DFT results

Task: estimate the r2SCAN+U+rVV10 result for NaCrF6 (P42/mcm, tetragonal).
Answer: volume of the unit cell (Z = 2) 192.6 Å³ and volume per atom 12.04 Å³

Task: estimate the PBEsol result for Ta2Nb2TiC5 (C2/m, monoclinic).
Answer: unit cell volume (Z = 2) 215.6 Å³